DFT results

Calculations on Sc$_7$P$_3$ (#186) with r²SCAN yield a formation energy of -1.06 eV atom⁻¹.

Calculations on the (111) facet of Sr$_6$In$_2$N (#225) (Sr$_3$In-terminated, with N beneath) with r²SCAN yield a local magnetic moment of the topmost In atoms of 0.28 μB.

Calculations on Zr$_2$FeNiIr$_2$Al$_2$ (#115) with r2SCAN+SOC yield an anisotropy constant K of 1.72 MJ/m³ and an anisotropy energy E$_{ani}$ of 1.3 meV per magnetic atom.

Calculations on Y2Pt6Ge (P-3m1) with r²SCAN yield an absorption cross section per unit volume of a small sphere in water from 400 to 700 nm of 14 μm²/μm³ and an absorption cross section per unit volume of a small sphere in water from 700 to 1350 nm of 5.0 μm²/μm³.

Calculations on a vacant nitrogen site complexed with a substitutional sulfur impurity at the nitrogen site (Va$_{\mathrm{N}}$–S$_{\mathrm{N}}$) in GaN with r²SCAN yield a transition level ε(2+/1+) measured from the VBM of 1.73 eV and a transition level ε(1+/0) measured from the VBM of 1.95 eV.

With r²SCAN, we obtain for LiCuUS$_3$ (#63) a calculated band-gap energy of 0.36 eV.

Calculations on HfTa$_2$Ga$_2$ (#127) with r²SCAN yield an average imaginary part of the interband relative permittivity (800–2500 nm) of 23.

With HSE06, we obtain for an interstitial nitrogen atom complexed with a substitutional silicon impurity at the hafnium site (N$_{\mathrm{i}}$–Si$_{\mathrm{Hf}}$) in monoclinic HfO$_2$ (#14) (remark: the host may rearrange around Si_Hf–N_i(-3)) a μ$_{spin}$(q = -3) of 0 μB.

With r2SCAN+rVV10, we obtain for Na (110)/TiSi (210) (FeB type) a W$_{sep}$ of 1.04 J/m^2, a W$_{adh}$ (upper limit 2 × metal surface energy) of 0.53 J/m^2, a contact angle of 0 degrees and a separation between the metal and substrate slabs of 2.25 angstrom.

Calculations on YScZn (P4/nmm) (wavelength: 633, thickness: 10) with PBEsol, for the best-conducting or the mean polarisation (remark: above a zero of ε1 at 0.35 eV that is too damped to count) yield a lowest plasmon energy for the most conductive or the average polarisation of 12.42 eV.

Calculations on Ta5Mo (Cmmm) with rev-vdW-DF2 yield a DOS within ~0.2 eV of E$_F$ of 1.148 states/eV per atom.

With r2SCAN+SOC, we obtain for TaSb2 (C2/m) (remark: The undoped crystal's own electrons and holes change the coefficient by 10 μV/K or more up to 10²⁰ per cm³ at 300 K, up to 10²¹ at 600 K and up to 10²¹ at 900 K, and the second set's often at heavier doping and lower temperature too. Those values, of which some even have their sign reversed, hang on the overlap, and on giving electrons and holes the same relaxation time. HSE06 gives these bands no gap) an undoped σ/τ along the least conducting axis at room temperature of 20 ×10¹⁸ per Ω m s, an undoped σ/τ along the least conducting axis at 600 K of 26 ×10¹⁸ per Ω m s and an undoped σ/τ along the least conducting axis at 900 K of 32 ×10¹⁸ per Ω m s.

With r2SCAN+rVV10, we obtain for Cmcm DyCl3(010) on P63/m Ca5P3O12F(10-11) a W$_{sep}$ of 0.50 J/m^2, a minimum distance across the interface d$_{min}$ of 2.21 angstrom and an interface dipole potential of 0.09 eV.

Calculations on TlLu(SeO$_4$)$_2$ (#164) with r²SCAN yield an electron effective mass in the ab plane of 0.47 m_e and an electron mass parallel to the c-axis of 1.5 m_e.

With HSE06, we obtain for stannite-type Cu$_2$CdSiTe$_4$ (-3% [100] uniaxial strain, lateral dimensions fixed) a softest optical mode frequency at q = 0 (negative if unstable) of 41.74 cm-1.

Calculations on the hexagonal WSe$_2$ (0001)/trigonal SnS$_2$ (0001) heterojunction with r2SCAN+rVV10 with HSE06 band edges yield a VBM of WSe$_2$ relative to SnS$_2$ of 2.18 eV and a CBM of WSe$_2$ relative to SnS$_2$ of 1.31 eV.

Calculations on KCmTe$_4$ (#125) with HSE06 yield a calculated band-gap energy of 0.80 eV.

Calculations on ordered Ta$_{0.8}$Nb$_{0.2}$Mo (#123) with r²SCAN yield a reflectance trough wavelength of 490 nm and a R at the reflectance dip of 49 %.

With r²SCAN, we obtain for Na2Ho2B2TeO10 (P21/c) (remark: without LO-TO splitting) an ω$_{max}$(Γ) of 1379 cm-1.

Calculations on C$_{12}$H$_{26}$N$_8$O$_{10}$Pt (#2) with r2SCAN+rVV10 yield a bulk modulus K of 17 GPa.

Calculations on the IrMg–a-HfO$_2$ interface with r2SCAN with HSE06 band edges (remark: a learned potential made the glass; doubtful) yield a Schottky barrier Φ$_p$ of 4.22 eV.

Calculations on a substitutional europium impurity at the zinc site (Eu$_{\mathrm{Zn}}$) in smithsonite (ZnCO$_3$) with r2SCAN with HSE06 band edges yield a transition level ε(1+/0) measured from the VBM of 2.98 eV and a transition level ε(1+/0) measured down from the CBM of 2.84 eV.

Calculations on antiperovskite Ba3SnO (Pm-3m) with PET-OMat-S (machine-learned potential) yield a softest optical mode frequency at q = 0 (negative if unstable) of 43.65 cm-1.

Calculations on Sr$_2$BiAlSe$_5$ (#36) with r2SCAN shifted to the HSE06 gap+SOC yield a zero-frequency electronic refractive index of 2.78, a high-frequency dielectric constant of 7.72, a RI at 589 nm of 3.46, a Δn(λ → ∞) of 0.078, a birefringence at 589 nm of 0.262 and a lowest photon energy with direct absorption coefficient α$_{dir}$ ≥ 1 μm⁻¹ of 2.02 eV.

With r2SCAN+SOC, we obtain for LaRh$_2$Zn$_4$ (#139) a V/N of 16.3 Å^3/atom.

With HSE06, we obtain for an interstitial sodium atom (Na$_{\mathrm{i}}$) in a-Al$_{25}$Hf$_{12.5}$O$_{62.5}$ (at.%) (remark: this method failed its lab check; a learned potential made the glass; the carrier often lies away from the defect) a standard deviation of the (+1/0) charge transition level above the VBM across sites of 0.37 eV.

Calculations on NbOIBrCl (#5) with HSE06 yield a calculated direct gap E$_g$^dir of 2.10 eV, a calculated E$_g$^SOC of 1.98 eV and a calculated smallest same-k valence-to-conduction gap with SOC of 1.98 eV.

Calculations on Au$_2$SnS$_3$ (#36) with r2SCAN+SOC yield an undoped electrical conductivity over relaxation time at 900 K of 0.0020 ×10¹⁸ per Ω m s.

Calculations on WCuAl (#74) with BEEF-vdW yield a calculated band-gap energy of 0.00 eV.

Calculations on Sr2CoN2 (C2/m) with r²SCAN yield a bulk/shear modulus ratio of 2.07, a longitudinal elastic wave velocity (v$_l$) of 4.58 km/s, a transverse speed of sound of 2.48 km/s, a Debye velocity of 2.77 km/s, a Debye temp. of 315 K and a minimal lattice thermal conductivity (k$_{min}$) of 0.78 W/(m·K).

With r²SCAN, we obtain for HoRhGe (Pnma) a worst-axis ρ$_{0λ}$ of 28.3 ×10⁻¹⁶ Ω m².

Calculations on Ca$_2$Zn$_2$P$_3$ (#12) (at a temperature of 600 K) with r²SCAN yield a lattice thermal conductivity along the a axis of 1.2 W/(m·K), a κ$_L$ along b of 2.2 W/(m·K) and a phonon thermal conductivity parallel to c of 1.5 W/(m·K).